DFT results

Ge3C in R-3m
functional: PBEsol
lowest zone-centre optic mode frequency (negative when imaginary): 49.41 cm⁻¹

Sc14HfIn in P4/mmm
functional: r2SCAN
nearest-neighbour bond length d(Sc–Hf): 3.19 angstrom
Sc–Sc nearest-neighbor distance: 3.19 angstrom
nearest-neighbour bond length d(Sc–In): 3.25 angstrom